Calculated properties

r2SCAN meta-GGA run on AuAg2Ba (R3m, rhombohedral) finished: Ba 5d partial density of states at the Fermi level per eV per Ba atom = 0.45, Ag 4d partial density of states at the Fermi level per eV per Ag atom = 0.029, Au 5d partial density of states at the Fermi level per eV per Au atom = 0.049
r²SCAN+rVV10 run on Ni3S2 (01-12)/AlAs (110) interface (remark: this method failed a lab check: work of separation) finished: work of separation = 1.45 J/m2
HISS run on ZrTiSi (P4/nmm) finished: calculated E_gap = 0.0 eV
r2SCAN meta-GGA run on Al2CsBr6F (Pa-3, cubic) finished: magnetic moment = 0.0 μB/atom
r²SCAN+U+rVV10 run on MnTl2Cl6 (Fm-3m, cubic) finished: magnetic moment = 0.0 μB/atom
r2SCAN meta-GGA run on OsTiCaO6 (C2, monoclinic) finished: valence-band hole effective mass at an angle of 13° to the reciprocal axis c* = 27 m_0
r²SCAN+rVV10 run on Zn3O2Te (P1) finished: cell volume per atom = 17 Å^3/atom
r²SCAN+rVV10 run on BAsO3 (P21/c, monoclinic) finished: single-crystal elastic constant C44 = 45.3 GPa, single-crystal elastic constant C55 = 21.0 GPa, single-crystal elastic constant C66 = 14.4 GPa, single-crystal elastic constant C15 = -1.7 GPa, single-crystal elastic constant C25 = -3.4 GPa, single-crystal elastic constant C35 = -9.9 GPa
r2SCAN meta-GGA run on IrScH3 (Cmcm, orthorhombic) finished: average Bader charge of Sc = 1.79 e, average Bader charge of Ir = -0.74 e, average Bader charge of H = -0.35 e
r²SCAN+SOC run on Mn2CaSb2 (P-3m1, trigonal) finished: MAE/V = -0.99 MJ/m³, magnetic anisotropy ΔE = -0.40 meV per magnetic atom
HSE06 hybrid DFT run on melt-quenched amorphous O0.5714In0.1429Ga0.1429Zn0.1429, Mn_Ga defect (remark: this method missed its lab check; a learned potential made the glass) finished: SD of vertical charge transition level from E_VBM across defect sites (q: +1 → 0) = 0.21 eV, SD of vertical charge transition level from E_VBM across defect sites (q: 0 → +1) = 0.14 eV, SD of vertical charge transition level from E_VBM across defect sites (q: -1 → 0) = 0.48 eV
CAM-B3LYP run on Hg3Cd2Se2Te3 (Cm, monoclinic), Se_Te[0] defect (next to 1 Cd and 3 Hg), supercell of 30 atoms finished: calculated max. energy gap near EF = 2.357 eV, calculated electronic gap between occupied and empty levels = 2.357 eV
r²SCAN+rVV10 run on C6H10O3N2·H2O (P1, triclinic) finished: average Bader charge of C = 0.72 e, average Bader charge of H = 0.27 e, average Bader charge of O = -1.25 e, average Bader charge of N = -1.32 e
OFR2 run on Zn6IrCa2(0001) surface (P-3m1, trigonal), 11.9 Å thick finished: calculated E_gap = 0.0 eV
DFT (PBEsol) run on HgPb5S6 (P-3m1, trigonal) finished: ΔHf = -0.5 eV atom⁻¹
r2SCAN meta-GGA run on SnTaTi (I4/mmm, tetragonal) finished: cell volume per atom = 19 Å^3/atom
r²SCAN+rVV10 with HSE06 band edges run on R-3m Tl2O(0001) on Fm-3m Rb2S(111) finished: ΔEv (Tl2O relative to Rb2S) = -0.57 eV, ΔEc (Tl2O relative to Rb2S) = -2.56 eV
r²SCAN with HSE06 band edges run on Li2(OH)I (Pnma), O vacancy, in the growth that favours it most (remark: further charges may be stable) finished: defect formation energy ΔHD,q (q = +2, EF = EV) = -0.69 eV, defect formation energy ΔHD,q (q = 0, EF = EV) = 1.82 eV
r²SCAN+SOC run on Al2AsP (I-42d, tetragonal) finished: intrinsic Seebeck coefficient along the a axis at 900 K = -350 μV/K, intrinsic Seebeck coefficient along the c axis at 900 K = -302 μV/K
r²SCAN+rVV10 run on SnO2 (110)/CaSO4 (001) interface, lattice match 2 finished: work of separation = 0.666 J/m2, minimum interfacial distance = 2.31 angstrom, dipole potential step across the interface = 0.678 eV
r2SCAN meta-GGA run on LiAc2Pt4Si3 (P-4m2) finished: lightness in the CIE L*a*b* color space = 75, redness (a*) = -1, colour coordinate b* = 11, chroma (C*ab) = 11
r²SCAN+D4 run on Ti3Te2 (I4/mmm) finished: interlayer slip barrier per unit area = 4.55 meV/Å^2, sliding barrier ΔE_slide (larger value if there are two inequivalent gaps) = 4.55 meV/Å^2
HSE06 hybrid DFT run on V3Ga2MgO8 (C2/m, monoclinic) finished: calculated E_gap = 0.0 eV
r2SCAN meta-GGA run on PdMgP (P21/m, monoclinic) finished: calculated E_gap = 0.0 eV